Simulation summary

r2SCAN meta-GGA run on AgZrSc2 [P4/mmm, tetragonal] finished: real permittivity ε′ at 633 nm = -5.7, imaginary permittivity ε″ at 633 nm = 18